Simulation summary

Task: estimate the DFT (r2SCAN) result for Ac₂AgRbF₈ (Pmmm).
Answer: field gradient Vzz (Rb) -2.16 ×10²¹ V/m², field gradient's asymmetry (Rb) 0.23, quadrupole coupling size (Rb) 6.96 MHz, highest NQR line (Rb) 3.51 MHz, field gradient Vzz (Ag) -1.98 ×10²¹ V/m² and field gradient's asymmetry (Ag) 0.35

Task: estimate the DFT (r2SCAN) result for Li6UO6 (R-3m).
Answer: field gradient Vzz (Li) 0.144 ×10²¹ V/m², field gradient's asymmetry (Li) 0.05, quadrupole coupling size (Li) 0.139 MHz, highest NQR line (Li) 0.070 MHz, field gradient Vzz (U) 51.3 ×10²¹ V/m² and field gradient's asymmetry (U) 0.00

Task: estimate the r²SCAN+rVV10 result for Cu₂RhBa₂ (R-3m).
Answer: field gradient Vzz (Cu) 7.54 ×10²¹ V/m², field gradient's asymmetry (Cu) 0.00, quadrupole coupling size (Cu) 40.1 MHz and highest NQR line (Cu) 20.1 MHz

Task: estimate the DFT (r2SCAN) result for SnIrRhLaP (P4/nmm).
Answer: field gradient Vzz (La) 5.06 ×10²¹ V/m², field gradient's asymmetry (La) 0.00, quadrupole coupling size (La) 25.2 MHz, highest NQR line (La) 5.41 MHz, field gradient Vzz (Rh) -8.63 ×10²¹ V/m² and field gradient's asymmetry (Rh) 0.00

Q: What does DFT (r2SCAN) give for AgBa (Pnma)?
A: The field gradient Vzz (Ba) is 5.68 ×10²¹ V/m², the field gradient's asymmetry (Ba) is 0.84, the quadrupole coupling size (Ba) is 32.4 MHz, the highest NQR line (Ba) is 18.0 MHz, the field gradient Vzz (Ag) is 5.62 ×10²¹ V/m² and the field gradient's asymmetry (Ag) is 0.80.

Q: What does DFT (r2SCAN) give for Bi₆Pd₆Ca (Immm)?
A: The field gradient Vzz (Ca) is -0.11 ×10²¹ V/m², the field gradient's asymmetry (Ca) is 0.96, the quadrupole coupling size (Ca) is 0.108 MHz and the highest NQR line (Ca) is 0.021 MHz.

Task: estimate the DFT (r2SCAN) result for RhSb₃ (rhodium triantimonide) (Im-3).
Answer: field gradient Vzz (Rh) -2.47 ×10²¹ V/m², field gradient's asymmetry (Rh) 0.00, field gradient Vzz (Sb) -16.5 ×10²¹ V/m², field gradient's asymmetry (Sb) 0.67, quadrupole coupling size (Sb) 217 MHz and highest NQR line (Sb) 60.6 MHz

Task: estimate the r²SCAN+rVV10 result for InSrRbCl₆ (P-31c).
Answer: field gradient Vzz (Rb) -0.012 ×10²¹ V/m², field gradient's asymmetry (Rb) 0.00, quadrupole coupling size (Rb) 0.038 MHz, highest NQR line (Rb) 0.019 MHz, field gradient Vzz (Sr) 3.20 ×10²¹ V/m² and field gradient's asymmetry (Sr) 0.00

Q: What does DFT (r2SCAN) give for IrMnTi₄ (P4/mmm)?
A: The field gradient Vzz (Mn) is 1.34 ×10²¹ V/m², the field gradient's asymmetry (Mn) is 0.00, the quadrupole coupling size (Mn) is 10.7 MHz and the highest NQR line (Mn) is 3.21 MHz.

Task: estimate the DFT (r2SCAN) result for Rh₃CoV₂ (Cmmm).
Answer: field gradient Vzz (V) -0.43 ×10²¹ V/m², field gradient's asymmetry (V) 0.86, quadrupole coupling size (V) 0.537 MHz, highest NQR line (V) 0.106 MHz, field gradient Vzz (Co) 2.86 ×10²¹ V/m² and field gradient's asymmetry (Co) 0.50

Task: estimate the DFT (r2SCAN) result for Ba4HfTi3O12 (I4mm).
Answer: field gradient Vzz (Ba) 2.25 ×10²¹ V/m², field gradient's asymmetry (Ba) 0.85, quadrupole coupling size (Ba) 12.8 MHz, highest NQR line (Ba) 7.14 MHz, field gradient Vzz (Hf) 5.03 ×10²¹ V/m² and field gradient's asymmetry (Hf) 0.00

Task: estimate the r²SCAN+U result for V₂MnMgO₆ (Cm).
Answer: field gradient Vzz (Mg) 1.95 ×10²¹ V/m², field gradient's asymmetry (Mg) 0.09, quadrupole coupling size (Mg) 9.38 MHz, highest NQR line (Mg) 2.81 MHz, field gradient Vzz (Mn) 6.03 ×10²¹ V/m² and field gradient's asymmetry (Mn) 0.32

Q: What does DFT (r2SCAN) give for Pt₃Rh₂Ni₄ (C2/m)?
A: The field gradient Vzz (Rh) is -0.56 ×10²¹ V/m².

Q: What does DFT (r2SCAN) give for RhSc₂ (I4/mcm)?
A: The field gradient Vzz (Sc) is -4.22 ×10²¹ V/m², the field gradient's asymmetry (Sc) is 0.93, the quadrupole coupling size (Sc) is 22.5 MHz, the highest NQR line (Sc) is 4.36 MHz, the field gradient Vzz (Rh) is -13.5 ×10²¹ V/m² and the field gradient's asymmetry (Rh) is 0.00.

Q: What does r²SCAN+rVV10 give for Bi₃Pd₄MgBa₂ (P-4m2)?
A: The field gradient Vzz (Ba) is -1.34 ×10²¹ V/m², the field gradient's asymmetry (Ba) is 0.60, the quadrupole coupling size (Ba) is 7.66 MHz, the highest NQR line (Ba) is 4.05 MHz, the field gradient Vzz (Mg) is 1.26 ×10²¹ V/m² and the field gradient's asymmetry (Mg) is 0.00.

Task: estimate the DFT (r2SCAN) result for Sc₄CAs (C2/c).
Answer: field gradient Vzz (C) -0.82 ×10²¹ V/m², field gradient's asymmetry (C) 0.74, field gradient Vzz (As) -4.73 ×10²¹ V/m², field gradient's asymmetry (As) 0.03, quadrupole coupling size (As) 35.6 MHz and highest NQR line (As) 17.8 MHz